Computed values

formula; symmetry; theory; result
Sr2CrRuO6; C2/m; r2SCAN+U shifted to the HSE06 gap; "zero-frequency electronic refractive index 2.58; electronic contribution to the dielectric constant 6.68; refractive index at 589 nm 3.08; long-wavelength birefringence 0.011; birefringence (λ = 589 nm) 0.023; direct optical absorption onset E_onset at 1 μm⁻¹ 2.30 eV"
BeCaSnSiP4; I-4; HISS; calculated minimum direct band gap 2.179 eV
Ni5O8; R-3m; r2SCAN+U; "MFP above which phonons contribute half of κL at 300 K from the Boltzmann transport equation with r²SCAN+U 80.3 nm; Γ_4ph/Γ_total of heat-carrying phonons at 300 K (r2SCAN+U, BTE) 2.5 %"
MoSe3SBr; P-1; r2SCAN+rVV10; "energy above the convex hull 22 meV atom⁻¹; cohesive energy 3.58 eV atom⁻¹; mass per unit volume 4.97 g cm⁻³"